We ran DFT-r2SCAN on Pt6InSb (P4/mmm) and found that its convex hull distance ΔE_hull is 34 meV/atom, its E_coh per atom is 5.21 eV per atom, its DOS(E_F) is 0.35 per eV per atom, its bare electronic specific heat coefficient γ is 6.56 mJ/(mol K²), its calculated density is 17.85 g/cc and its E_form (SOC) is -0.290 eV per atom.
We ran DFT-r2SCAN on YCoAl2 (No. 63) and found that its vibrational contribution to the entropy at 50 K is 7.2 J/(mol K), its vibrational contribution to the entropy at 100 K is 30.8 J/(mol K), its vibrational contribution to the entropy at 200 K is 77.6 J/(mol K), its vibrational contribution to the entropy at 298 K is 112.0 J/(mol K), its vibrational contribution to the entropy at 600 K is 178.4 J/(mol K) and its vibrational contribution to the entropy at 1000 K is 228.4 J/(mol K).
When Pb2RuTaO6 (P4/mmm) is calculated with PBEsol+DMFT, the electronic heat capacity coefficient is 25.38 mJ/(mol K²).
When ZrW4O12 (No. 139) is calculated with DFT-r2SCAN, the convex hull distance ΔE_hull is 118 meV/atom, the E_coh per atom is 6.61 eV per atom, the DOS(E_F) is 0.25 per eV per atom, the bare electronic specific heat coefficient γ is 10.2 mJ/(mol K²), the calculated density is 8.01 g/cc and the E_form (SOC) is -2.384 eV per atom.
We ran DFT-r2SCAN on Cu5ZnAl2 (No. 139) and found that its convex hull distance ΔE_hull is 36 meV/atom, its E_coh per atom is 3.69 eV per atom, its DOS(E_F) is 0.24 per eV per atom, its bare electronic specific heat coefficient γ is 4.56 mJ/(mol K²) and its calculated density is 7.33 g/cc.
When FeTi2Ga2 (P4/mbm) (+1.5% biaxial strain in the (001) plane) is calculated with PBEsol+DMFT, the electronic heat capacity coefficient is 20.520 mJ/(mol K²).
We ran r2SCAN+rVV10 on GaAl2Sb3 (No. 9) and found that its vibrational contribution to the entropy at 50 K is 29.4 J/(mol K), its vibrational contribution to the entropy at 100 K is 76.2 J/(mol K), its vibrational contribution to the entropy at 200 K is 151.8 J/(mol K), its vibrational contribution to the entropy at 298 K is 204.6 J/(mol K), its vibrational contribution to the entropy at 600 K is 304.8 J/(mol K) and its vibrational contribution to the entropy at 1000 K is 380.4 J/(mol K).
When La3In (No. 194) is calculated with DFT-r2SCAN, the convex hull distance ΔE_hull is 0.0 meV/atom, the E_coh per atom is 3.94 eV per atom, the DOS(E_F) is 1.10 per eV per atom, the bare electronic specific heat coefficient γ is 10.40 mJ/(mol K²) and the calculated density is 6.69 g/cc.
We ran PBEsol+DMFT on PtNiAl2 (No. 123) (P4/mmm order with 67% unlike pairs) and found that its electronic heat capacity coefficient is 3.992 mJ/(mol K²).
When Cu(O2)F (No. 20) is calculated with r2SCAN+rVV10, the vibrational contribution to the entropy at 50 K is 5.2 J/(mol K), the vibrational contribution to the entropy at 100 K is 20.0 J/(mol K), the vibrational contribution to the entropy at 200 K is 52.0 J/(mol K), the vibrational contribution to the entropy at 298 K is 79.6 J/(mol K), the vibrational contribution to the entropy at 600 K is 138.4 J/(mol K) and the vibrational contribution to the entropy at 1000 K is 186.4 J/(mol K).
We ran a learned potential, harmonic, at constant volume, without any electrons' part, on a structure that the potential relaxed and DFT didn't on Al8Hf3N12 (P31m) and found that its MLIP harmonic C_V(298 K) is 375 J/(mol K).
We ran PET-OMAD-S (machine-learned potential) on CdCN2 (C2/m) and found that its mean coefficient of linear thermal expansion at room temperature is 9.428 ×10⁻⁶ K⁻¹, its Grüneisen γ(300 K) is 1.078, its C_p at room temperature is 71.28 J/(mol K) and its S at 298.15 K is 86.72 J/(mol K).